With r2SCAN, we obtain for EuPdPb2 (Cmcm) an average volume of europium atoms by Bader partitioning of 22.1 Å3, an average volume of palladium atoms by Bader partitioning of 23.0 Å3 and an average volume of lead atoms by Bader partitioning of 29.4 Å3.
With r2SCAN, we obtain for CuHf4S8 (F-43m, no. 216) a Drude plasma energy ħΩ_p of 2.61 eV, a square root of the mean-square Fermi velocity of 4.75 ×10⁵ m/s and a ρ_0λ product of 34.8 ×10⁻¹⁶ Ω m².
With HISS, we obtain for tetragonal Sr3Ru2O7 a calculated E_gap of 0.00 eV.
Calculations on BaV4O8 (C2/m, no. 12) with HSE06 yield a maximum absolute site-projected moment within V spheres of 1.47 μ_B.
Calculations on holes in DyCuPb (P63mc, no. 186) with HSE06 yield a Seebeck coefficient S at T = 900 K and doping concentration 1e+18 cm⁻³ of -26 μV/K, a Seebeck coefficient S at T = 900 K and doping concentration 1e+19 cm⁻³ of -26 μV/K, a Seebeck coefficient S at T = 900 K and doping concentration 1e+20 cm⁻³ of -25 μV/K and a Seebeck coefficient S at T = 900 K and doping concentration 1e+21 cm⁻³ of 8 μV/K.
With r2SCAN, we obtain for L12 TaRh3 a reflectance at 450 nm of 60 %, a reflectance at 550 nm of 64 %, a reflectance at 633 nm of 59 % and a reflectance at 650 nm of 57 %.
With r2SCAN, we obtain for the (111) face of MnCoSb (Fm-3m, no. 225) (terminated by 4 Mn, with Co beneath and, on the other side, Co-terminated, with 4 Sb beneath) an averaged surface energy E_surf of 1.27 J/m^2 and a tensile surface stress averaged over both faces and all in-plane directions of 0.6 N/m.
With PET-OMat-S (machine-learned potential), we obtain for Cd2Zn4S2Te3Se (C2) a bulk modulus K of 53 GPa.
Calculations on K3HgF6 (P21/c) with r2SCAN yield a hole mass along the b-axis of 4.7 m0 and a hole effective mass along the a axis of 5.9 m0.
With r2SCAN + spin-orbit coupling, we obtain for conduction electrons in ordered Hg0.5Zn0.5Se0.5S0.5 (R3m, no. 160) (remark: The undoped crystal's own electrons and holes change the coefficient by 10 μV/K or more up to 10¹⁸ per cm³ at 900 K, and the second set's often at heavier doping and lower temperature too. Those values hang on the gap, and on giving electrons and holes the same relaxation time. r2SCAN usually makes a gap too narrow. HSE06 gives these bands a gap of 1.18 eV) a Seebeck coefficient S at T = 300 K and doping concentration 1e+18 cm⁻³ of -178 μV/K and a Seebeck coefficient S at T = 300 K and doping concentration 1e+19 cm⁻³ of -58 μV/K.
With r2SCAN+rVV10, we obtain for Tl3Bi3PuS8 (R-3m) a number of electrons in occupied 6d states per Pu atom of 2.4, a number of electrons in occupied 5f states per Pu atom of 5.0, a DOS-weighted average of E − E_VBM over occupied Pu 5f states of -1.42 eV, a number of electrons in occupied 3p states per S atom of 4.6 and a DOS-weighted average of E − E_VBM over occupied S 3p states of -2.40 eV.
Calculations on TlCu5V3O13 (P-1, no. 2) with r2SCAN+U yield a magnetization M of 0.00 μ_B/atom.
Calculations on 2H-WS2 with r2SCAN+rVV10 yield a distance to the convex hull of 6 meV per atom, a cohesion energy of 5.76 eV/atom, a density of 7.48 g/cm^3 and a formation energy per atom including spin-orbit coupling of -0.886 eV/atom. When WS2 (P63/mmc) is measured, the cohesive energy is 5.78 eV per atom, the density is 7.5 g/cm³ (C7) and the formation enthalpy is -62 kcal/mol (298 K).
Calculations on BaAg2SiTeSe3 (Cm, no. 8) with r2SCAN+rVV10 yield a distance to the convex hull of 46 meV per atom, a cohesion energy of 3.83 eV/atom, a density of 5.71 g/cm^3 and a formation energy per atom including spin-orbit coupling of -0.827 eV/atom.
With rVV10, we obtain for C29H23OP (Cc, no. 9) (at 1 GPa) (remark: without LO-TO splitting) a top zone-centre optical mode of 3156 cm^-1.
Calculations on MgPSe3 (0001) deposited on Ca2SnO4 (010) with r2SCAN+rVV10 yield a work of separation per unit area of 0.431 J/m^2, a minimum distance across the interface d_min of 2.98 Å and an interfacial dipole shift of 0.623 eV.
With r2SCAN, we obtain for La2Rh5B4 (Fmmm, no. 69) a superconducting T_c for a Coulomb pseudopotential of 0.10 of 0.32 K and a superconducting T_c for a Coulomb pseudopotential of 0.16 of 0.00 K.
Calculations on K2Be2Si6O15 (Cmc21, no. 36) with r2SCAN yield a m_e* of 0.55 m0.
With r2SCAN, we obtain for Nb2Ru2In (Cmcm, no. 63) a bare intraband plasma frequency ħω_p of 2.76 eV, a minimum unscreened plasma energy over polarizations of 1.54 eV, a lowest plasmon energy ħω_pl of 15.38 eV, a solar absorptivity of the opaque material of 41 %, a T_vis of a 10 nm film of 12 % and a width of the energy range where the principal components of Re ε differ in sign of 0.00 eV.
Calculations on HfZn2Sn (P4/mmm, no. 123) with r2SCAN yield an average interband ε₂ between 800 and 2500 nm of 15.
With r2SCAN+rVV10, we obtain for PdTe2Se4 (Cmmm, no. 65) a Drude plasma energy ħΩ_p of 4.84 eV, a square root of the mean-square Fermi velocity of 6.89 ×10⁵ m/s, a ρ_0λ product of 16.3 ×10⁻¹⁶ Ω m², a smallest principal plasma frequency of 4.51 eV, an ω_p,max of 5.27 eV and a figure of merit ρλ along the optimal transport axis of 14.2 ×10⁻¹⁶ Ω m².
With r2SCAN, we obtain for Mg3CdS4 (P-43m) a Fröhlich polaron constant α of conduction electrons of 0.845, a polaronic binding energy of a conduction electron of 40 meV, a polaron-renormalized electron effective mass of 0.30 m0, a Fröhlich α (holes) of 2.08, a polaronic binding energy of a hole of 99 meV and a m_pol (holes) of 2.5 m0.
With r2SCAN, we obtain for Au2InZn3 (P-4m2) an average volume per atom of 19.5 Å³ per atom.
With SCAN+rVV10, we obtain for SnGe4SiN8 (R3m) a formation energy from the elements of -0.18 eV/atom.
Calculations on olivine Tm2ZnS4 with r2SCAN yield a root-mean-square displacement of thulium atoms along a at 298 K of 0.091 Å, a root mean square displacement (RMSD) of Tm along the crystallographic b axis at 298 K of 0.089 Å, a root-mean-square displacement of thulium along the c axis at 298 K of 0.094 Å, a root-mean-square displacement of zinc atoms along a at 298 K of 0.120 Å, a root mean square displacement (RMSD) of Zn along the crystallographic b axis at 298 K of 0.119 Å and a root-mean-square displacement of zinc along the c axis at 298 K of 0.086 Å.
With r2SCAN, we obtain for Y3Ag2Al7 (R-3m, no. 166) a maximum phonon wavenumber of 407 cm^-1, a mean phonon frequency of 199 cm^-1, a Debye temperature θ_D from the average phonon frequency of 381 K, a largest gap in the phonon spectrum of 15 cm^-1, a zero-point energy of 37.0 meV per atom and a constant-volume specific heat (Cv, 298 K) of 0.409 J/g·K.
With r2SCAN+rVV10, we obtain for C2H6O6P2Pu (P21/c) a m_h* (DOS) of 7.7 m0, an effective density of states in the valence band at 300 K of 5.3e+20 cm⁻³, a spacing between the uppermost valence band and the next one of like spin of 0.00 eV and a ΔE to VB top of opposite spin of 1.03 eV.
Calculations on Sr2Ru3O12 (C2/c, no. 15) with r2SCAN yield a formation energy from the elements of -1.46 eV/atom.
With PBEsol+D3(BJ), we obtain for RbAgS (P63/mmc, no. 194) a minimum optical phonon frequency ω_min at the Γ point (imaginary modes negative) of 54.29 cm^-1.
Calculations on Y2RuAl3 (P63/mmc) with r2SCAN yield a distance between nearest aluminum atoms of 2.67 Å, a nearest-neighbour bond length d(Ru–Al) of 2.68 Å and a nearest-neighbour bond length d(Y–Al) of 3.13 Å.
Calculations on YBiO2Te (P21/m, no. 11) with LDA (VWN) yield a reciprocal of the direction-averaged inverse hole effective mass of 0.378 m0.
Calculations on Pd8CuZn2 (C2/m) with r2SCAN yield a bare intraband plasma frequency ħω_p of 4.00 eV, a minimum unscreened plasma energy over polarizations of 3.56 eV, a LSPR quality factor −ε′/ε″ (λ = 633 nm) of 0.50, a solar absorptivity of the opaque material of 33 %, a T_vis of a 10 nm film of 25 % and a width of the energy range where the principal components of Re ε differ in sign of 0.00 eV.